DFT results

According to mBEEF, a (110) slab of MgNi₂Ga (thickness of about 8 Å, with substitution of the outermost Ga by Sn) has a workfunction of 4.25 eV.
At the r²SCAN+rVV10 level, KLi₃U₂Se₆ (C2/m) shows a ⟨V_Bader⟩(K) of 20.1 Å^3, a ⟨V_Bader⟩(Li) of 4.3 Å^3, a ⟨V_Bader⟩(U) of 21.0 Å^3 and a ⟨V_Bader⟩(Se) of 38.4 Å^3.
At the r²SCAN+rVV10 shifted to the HSE06 gap level, Tl3HoEr2Te6 (C2/m) (remark: 4f levels left out) shows a computed E_onset − Eg of 1.45 eV, an E_onset (direct absorption, α = 10/μm) of 2.90 eV, an absorption coefficient at 589 nm from direct transitions of 0.045 per μm and an ideal PCE at 0.5 μm absorber thickness (direct transitions only) of 4.7 %.
According to r²SCAN with HSE06 band edges, a Si(Ga) center in Lu₃Ga₅O₁₂ garnet (Wyckoff 24d, x = 0.38, y = 0, z = 0.25) has a (+1/0) thermodynamic transition level above the valence band edge of 5.18 eV and a (+1/0) thermodynamic transition level below the conduction band edge of 0.02 eV.
According to r²SCAN+rVV10, Ta₂PtS₅ (Cmcm) has a reflectivity for light of wavelength 450 nm of 33 %, a reflectivity for light of wavelength 550 nm of 32 %, a reflectivity for light of wavelength 633 nm of 32 % and a reflectivity for light of wavelength 650 nm of 32 %.
At the r2SCAN meta-GGA level, Sc₂NiIrIn₄ (Amm2) shows a computed E_gap of 0.00 eV.
According to r2SCAN meta-GGA, Mg₃Rh₂CuIn₃ (P-62m) has an ε2 at 3 eV excluding the intraband (Drude) term of 11 and an ε2 at 5 eV excluding the intraband (Drude) term of 4.9.
According to r²SCAN+U, Ca₂NiTiO₆ (R-3) has an occupation n_3d per Ni atom of 7.9, a nickel 3d band centre (filled states only, valence band top at zero) of -3.99 eV, an occupation n_3d per Ti atom of 2.0, a titanium 3d band centre (filled states only, valence band top at zero) of -3.24 eV, an occupation n_2p per O atom of 5.1 and an oxygen 2p band centre (filled states only, valence band top at zero) of -2.21 eV.
At the r²SCAN+SOC level, electrons in AgZnGaS3 (Cm) shows a Seebeck coefficient at 600 K and a carrier concentration of 1e+18 cm⁻³ of -377 μV K⁻¹, a Seebeck coefficient at 600 K and a carrier concentration of 1e+19 cm⁻³ of -190 μV K⁻¹ and a Seebeck coefficient at 600 K and a carrier concentration of 1e+20 cm⁻³ of -63 μV K⁻¹.
At the MACE-MPA-0 (machine-learned potential) level, Ni9CdIn2 (P-3m1) (on the lattice of Pt9CdIn2) shows a softest optical mode frequency at q = 0 (negative if unstable) of -90.73 cm^-1.
According to HSE06+SOC, hole carriers in CaVF₇ (P2₁/m) (remark: The holes are so heavy that they may hop rather than move in bands, which the calculation assumes) has a peak thermoelectric power factor per relaxation time at room temperature of 9.9 ×10¹⁰ W/(m K² s), a peak thermoelectric power factor per relaxation time at 600 K of 10 ×10¹⁰ W/(m K² s) and a peak thermoelectric power factor per relaxation time at 900 K of 9.2 ×10¹⁰ W/(m K² s).
At the HSE06+SOC level, negative charge carriers (e⁻) in Cu₂CdSnTe₂S₂ (Fmm2) shows a Seebeck coefficient at 900 K and a carrier concentration of 1e+18 cm⁻³ of -262 μV K⁻¹, a Seebeck coefficient at 900 K and a carrier concentration of 1e+19 cm⁻³ of -281 μV K⁻¹ and a Seebeck coefficient at 900 K and a carrier concentration of 1e+20 cm⁻³ of -132 μV K⁻¹.
At the r2SCAN meta-GGA level, Hf₂TiSe₄ (C2/m) shows a Hf-5d N(EF) per eV per Hf atom of 0.57, a Ti-3d N(EF) per eV per Ti atom of 1.11 and a Se-4p N(EF) per eV per Se atom of 0.071.
According to r²SCAN+U, Li₂MnWO₆ (R3) has a hole effective mass mh* in the (001) plane of 7.6 m_e and an effective mass of holes in the c direction of 4.4 m_e.
At the GW (G0W0@HSE06) level, AlNbO₄ (F-43m) shows a computed E_gap of 7.87 eV.
At the r2SCAN meta-GGA level, MgScO(BO3) (Pnma) (at 600 K) shows a single-grain lattice thermal conductivity κl (a axis, 100 nm grain) of 2.7 W/(m·K), a phonon thermal conductivity in the b direction inside one 100 nm grain of 3.8 W/(m·K) and a c-axis κph within one 100 nm crystallite of 2.8 W/(m·K).
At the HSE06 hybrid DFT level, K₂LiVO₄ (Cmc2₁) shows a computed E_gap of 5.60 eV.
At the r2SCAN meta-GGA level, CsUVO6 (P21/c) shows a convex hull distance ΔE_hull of 0.0 meV atom⁻¹, a cohesive energy (E_coh) of 6.04 eV atom⁻¹, a crystallographic density Dx of 5.42 g/cc and a DFT+SOC formation energy of -2.958 eV atom⁻¹. When it is measured, the density is 5.51 g/cm³ (margaritasite).
According to r²SCAN+rVV10, a film of Cu₂O (110) (Pn-3m) on LuNiSb (110) (F-43m) has a work of separation W_sep of 2.45 J m⁻², a minimum interfacial distance of 2.11 Å and an interface dipole barrier of -0.142 eV.
At the r²SCAN+U+rVV10 level, CsKNiI₄ (P2₁/m) shows a convex hull distance ΔE_hull of 30 meV atom⁻¹, a crystallographic density Dx of 4.25 g/cc and a DFT+SOC formation energy of -1.077 eV atom⁻¹.
According to r²SCAN+SOC, CaAl2Si2-type BaMg₂As₂ (P-3m1) has a S (undoped, 900 K) of -248 μV K⁻¹.
At the r²SCAN+rVV10 level, the (132) CsIn₃Br₆ surface (Pnnm) shows a surface energy γ of 0.21 J m⁻².
According to r²SCAN+rVV10, amorphous Si₀.₈₅Mg₀.₁₅O₀.₇₄N₀.₇₄ (remark: a learned potential made the glass; this method failed its lab check; its conductivities tend to be low) has a κAF at 600 K of 1.44 W/(m·K).
At the r2SCAN meta-GGA level, Y₆SbAs₂S₃ (C2/m) shows a hyperbolic window width of 0.00 eV and a mean interband ε″ (800–2500 nm) of 6.1.
At the r²SCAN+rVV10 level, a film of Al (111) (Fm-3m) on Ag₂BaSnSe₄ (001) (I222), lattice match 3 shows a minimum interfacial distance of 2.46 Å and an interface dipole barrier of -0.553 eV.
At the r2SCAN meta-GGA level, Li₂GeS₃ (Cmc2₁) shows an effective mass of electrons of 0.83 m_e.
At the r²SCAN+rVV10 level, C₉H₁₆B₉NO (P-1) shows an electron DOS effective mass of 8.6 m_e, an effective density of states in the conduction band at room temperature of 6.3e+20 per cm³, an E_CB2 − E_CB1 of 0.03 eV, an effective hole mass of 31 m_e, a density of states effective mass of holes of 18 m_e and a Nv at room temperature of 1.9e+21 per cm³.
According to mBJ, wurtzite ZnO (P63mc) has a computed E_gap of 2.60 eV. In the lab, ZnO (P63mc) shows a band gap of 3.44 eV (0 K).
According to r2SCAN meta-GGA, TaNbNiP (P21/m) has an absolute value of eQV_zz/h at the niobium nucleus of 32.9 MHz, a maximum niobium nuclear quadrupole resonance (NQR) frequency of 5.38 MHz, an electric field gradient (EFG) Vzz at nickel nuclei of -1.82 ×10²¹ V/m², a Ni quadrupolar asymmetry parameter ηQ of 0.58, an absolute value of eQV_zz/h at the nickel nucleus of 7.12 MHz and a maximum nickel nuclear quadrupole resonance (NQR) frequency of 3.75 MHz.
At the r2SCAN meta-GGA level, Lu₆RuO₁₂ (R-3) (T = 300 K) shows a median heat-carrier MFP of 41 nm, a median heat-carrier speed of 2.6 km/s and a median phonon scattering time for heat-carrying modes of 12 ps.
According to r2SCAN meta-GGA, defect chalcopyrite ZnGa₂S₄ has a B of 51.2 GPa.
At the r²SCAN+U level, CaAgCu2Cl6 (P-1) shows a ⟨V_Bader⟩(Ag) of 19.6 Å^3, a ⟨V_Bader⟩(Ca) of 13.2 Å^3, a ⟨V_Bader⟩(Cu) of 14.4 Å^3 and a ⟨V_Bader⟩(Cl) of 29.5 Å^3.